Computed values

With r2SCAN+rVV10, we obtain for KCeSiS₄ (No. 4) (remark: without LO-TO splitting) a highest-frequency Γ mode without LO–TO splitting of 560 cm-1.
With r2SCAN + SOC, we obtain for CuVTe₂ (No. 11) an orbital magnetic moment of vanadium with spins along the b axis of -0.022 μ_B.
With r2SCAN+rVV10, we obtain for Rb₃As (No. 194) an EFG tensor eigenvalue Vzz for As of 1.96 ×10²¹ V/m², an EFG asymmetry parameter η at the As site of 0.00, an absolute value of eQV_zz/h at the arsenic nucleus of 14.7 MHz and a highest nuclear quadrupole resonance frequency of arsenic of 7.37 MHz.
With DFT-PBEsol, we obtain for Ga₃Al₂N₄P (No. 8) (+2% biaxial strain in the (010) plane) a strain energy Es of 10.45 meV atom⁻¹ and an average of the two in-plane principal stresses (tension taken as positive) of 6.592 GPa.
Calculations on a B-site vacancy in NaPbB₅O₉ (No. 14) (site 4e at 0.41 0.56 0.13) with r2SCAN with HSE06 band edges yield a number of unpaired electrons (q = +2) of 1, a number of unpaired electrons (q = +1) of 0.00, a number of unpaired electrons (q = 0) of 1, a number of unpaired electrons (q = -1) of 0.00 and a number of unpaired electrons (q = -3) of 0.00.
With PET-OMat-S (machine-learned potential), we obtain for Ni5Al3 (Cmmm) (+2% biaxial strain in the (100) plane) a lowest Γ-point phonon frequency excluding acoustic modes (imaginary reported as negative) of 103.6 cm-1.
With DFT (r2SCAN), we obtain for Ba₄Ir₂O₉ (No. 164) a density of states at the Fermi level with spin-orbit coupling of 0.21 per eV per atom.
With r2SCAN (on a learned potential's structures, which DFT didn't relax again where its forces were small, with any size correction from that potential's own relaxations), we obtain for scheelite-type BaMoO₄ (No. 88) a copper interstitial migration energy along the most favorable pathway of 0.519 eV.
Calculations on MnCoB2 (Pmc21) with DFT (r2SCAN) yield an EFG tensor eigenvalue Vzz for Mn of -1.26 ×10²¹ V/m², an EFG asymmetry parameter η at the Mn site of 0.77, an absolute value of eQV_zz/h at the manganese nucleus of 10.0 MHz, a highest nuclear quadrupole resonance frequency of manganese of 2.75 MHz, an EFG tensor eigenvalue Vzz for Co of -1.90 ×10²¹ V/m² and an EFG asymmetry parameter η at the Co site of 0.65.
With DFT (r2SCAN), we obtain for MnZnGe (No. 129) a mass density of 6.87 g/cc, a signed distance to the hull of all other phases (positive above) of 39 meV atom⁻¹, a cohesive energy of the solid of 2.93 eV atom⁻¹ and a density of states at the Fermi energy of 0.48 per eV per atom.
Calculations on La₇Te (No. 63) with DFT (r2SCAN) yield a V/N of 37.0 Å3/atom.
With r2SCAN+rVV10, we obtain for C₁₀H₁₂O₄S (No. 4) a conduction-band effective mass of 5.20 m_e.
Calculations on Sr₂Au₁₇ (No. 166) with DFT (r2SCAN) yield an ε2 at 3 eV excluding the intraband (Drude) term of 9.0 and an ε2 at 5 eV excluding the intraband (Drude) term of 4.9.
Calculations on ordered Na₁.₅Li₀.₅PuO₃ (No. 12) with DFT (r2SCAN) yield an electron effective mass at 6° from the a axis of 3.6 m_e and an electron effective mass at 6° from c* of 34 m_e.
With r2SCAN+rVV10, we obtain for Cs₂KHgCl₅ (No. 36) a mean atoms-in-molecules (AIM) basin volume for Cs of 37.6 Å^3, a mean atoms-in-molecules (AIM) basin volume for K of 21.4 Å^3, a mean atoms-in-molecules (AIM) basin volume for Hg of 23.0 Å^3 and a mean atoms-in-molecules (AIM) basin volume for Cl of 34.8 Å^3.
With r2SCAN+rVV10, we obtain for Ta₂S (No. 129) a stiffness coefficient c11 of 300 GPa, a stiffness coefficient c12 of 158 GPa, a stiffness coefficient c13 of 36.3 GPa, a stiffness coefficient c33 of 94.5 GPa, a stiffness coefficient c44 of 52.7 GPa and a stiffness coefficient c66 of 134 GPa.
With r2SCAN+SOC, we obtain for RaMgSbH (No. 156) (on the lattice of RaMgAsH) a mh* (harmonic average over directions) of 0.384 m_e.
Calculations on NiRu2Ir6 (C2/m) with DFT (r2SCAN) yield a shortest Ru–Ir bond length of 2.63 Å, a distance between nearest iridium atoms of 2.65 Å and a shortest Ni–Ir bond length of 2.67 Å.
With DFT (r2SCAN), we obtain for La₂Rh₃IrSi₄ (No. 115) a resistivity–mean free path product along the worst axis of 34.9 ×10⁻¹⁶ Ω m².
With DFT (r2SCAN), we obtain for Li₃Au₄Zn (No. 123) a V/N of 15.0 Å3/atom.
With PBEsol+U, we obtain for Sr₄Hf₃IrO₁₂ (No. 2) (remark: without LO-TO splitting) a highest-frequency Γ mode without LO–TO splitting of 815 cm-1.
Calculations on Sr4LaTi5O15 (C2/m) with r2SCAN+U yield an E_f of -3.49 eV atom⁻¹.
With PET-OMat-S (machine-learned potential), we obtain for ordered Ta₀.₅Nb₀.₅Ir₃ (No. 187) (1 + 1 superlattice) an incompressibility of 311 GPa.
Calculations on B₄BiAsSb₂ (No. 38) with LAK yield a median ħω of optical transitions of 5.187 eV.